DFT results

Compound  System  Functional  Average in-plane Young's modulus of the sheet [N/m]  Enthalpy of mixing from the two-dimensional end members InSe and GaSe of the same structure type [meV/atom]
InGa3Se4  2D form  MACE-MPA-0 (machine-learned potential)  58.48  12.29